Simulation summary

compound & symmetry & theory & remark & result \\
\hline
CsKCl$_{2}$ & No. 166 & MACE-MPA-0 (machine-learned potential) & doubtful: it relaxed to a cell whose proportions differ from the given one's by over 8% & unit cell volume (hexagonal axes) 708.6 Å³; number of formula units Z 3 \\
Pa$_{3}$NiAs$_{6}$ & No. 129 & DFT-r2SCAN & - & unit cell volume 406.2 Å³; number of atoms in the cell 20; volume per atom 20.31 Å³ \\
SrSn$_{2}$Te$_{3}$ & No. 71 & DFT-PBEsol & - & unit cell volume 396.6 Å³; number of formula units Z 2 \\
SrSiO$_{3}$ & No. 57 & r2SCAN+rVV10 & - & unit cell volume (Z = 4) 250.6 Å³ \\
BaSrIn2Al2 & P4mm & DFT-r2SCAN & - & unit cell volume 180.8 Å³; number of formula units Z 1 \\
PtIrSi & No. 216 & SevenNet-l3i5 (machine-learned potential) & - & unit cell volume 185.2 Å³; number of atoms in the cell 12 \\
Cs$_{2}$I$_{2}$S$_{5}$O & No. 8 & DFT-HSE06 & - & unit cell volume (Z = 2) 670.8 Å³ \\
CsK$_{2}$OI & No. 123 & DFT-HSE06 & - & unit cell volume 171.0 Å³; number of formula units Z 1; volume per atom 34.21 Å³ \\
Pt$_{4}$PdAu & No. 10 & EAM (force field) & - & unit cell volume 91.75 Å³; number of formula units Z 1; volume per atom 15.29 Å³ \\
NbNi6Sn & P4/mmm & BEEF-vdW & - & unit cell volume 103.0 Å³; number of atoms in the cell 8 \\
TiCuZnAl & No. 47 & DFT (LDA) & - & unit cell volume 53.74 Å³; number of formula units Z 1; volume per atom 13.43 Å³ \\
ordered Ga$_{0.5}$Al$_{0.5}$N & No. 156 & MACE-MPA-0+D3(BJ) (machine-learned potential) & - & unit cell volume 43.82 Å³; number of atoms in the cell 4 \\
Pd$_{4}$Te$_{3}$ & No. 166 & r2SCAN+rVV10 & - & unit cell volume (hexagonal axes, 21 atoms) 428.4 Å³ \\
SrIr$_{3}$Cu$_{2}$ & No. 191 & DFT-r2SCAN & - & unit cell volume 100.5 Å³; number of atoms in the cell 6 \\
CoCuSn$_{4}$ & No. 123 & DFT-r2SCAN & - & unit cell volume 123.1 Å³; number of formula units Z 1 \\
Ba$_{2}$Zn & No. 139 & DFT-PBEsol & - & unit cell volume (6 atoms) 241.0 Å³ \\
Sr2NbPbO6 & P4/mmm & DFT-PBEsol & - & unit cell volume 149.2 Å³; number of formula units Z 1 \\
Sr$_{2}$RhAl & No. 160 & r2SCAN+D3(BJ)-ATM+SOC & - & unit cell volume (hexagonal axes, 12 atoms) 392.0 Å³ \\
Sb2Se2Te & R3m & r2SCAN+D3(BJ) & - & unit cell volume (hexagonal axes, 15 atoms) 431.9 Å³ \\
orthorhombic Sc2ZrReC4 & Immm & r2SCAN+rVV10 & - & unit cell volume 188.0 Å³; number of atoms in the cell 16 \\
tetragonal Mn$_{2}$Sb & No. 129 & DFT-r2SCAN & - & unit cell volume 113.0 Å³; number of formula units Z 2 \\
Li$_{2}$SnGeSe$_{2}$S$_{2}$ & No. 42 & DFT-r2SCAN & - & unit cell volume 734.0 Å³; number of atoms in the cell 32 \\
GaAs & No. 136 & LAK & - & unit cell volume 201.4 Å³; number of atoms in the cell 8 \\
Zn$_{2}$GaMoO$_{5}$ & No. 156 & DFT-r2SCAN & - & unit cell volume 102.7 Å³; number of formula units Z 1 \\